DFT results

amorphous hafnium aluminum zirconium oxynitride (Al/(Hf+Al+Zr) = 0.15, Zr/(Hf+Al+Zr) = 0.08, N/(N+O) = 0.42); r2SCAN+rVV10 (remark: a learned potential made the glass); volumetric mass density 8.95 g/cc